With r2SCAN, we obtain for monoclinic IrSr$_{2}$SbO$_{6}$ in P2$_{1}$/c a conventional cell volume of 254.2 Å³, a number of atoms in the cell of 20 and a volume per atom of 12.71 Å³.

With PET-OMAD-S (machine-learned potential), we obtain for BaHg3 in Pm-3m a cell volume V (4 atoms) of 117.6 Å³.

Calculations on K4Li4SeSTe2 in I4mm with HSEsol+SOC yield a cell volume V of 615.7 Å³ and a number of atoms in the cell of 24.

With PBEsol, we obtain for rhombohedral bismuth chromium oxide (BiCrO$_{3}$) in R3c (remark: not the ground state) a unit-cell volume (hexagonal axes) of 350.2 Å³ and a number of formula units Z of 6.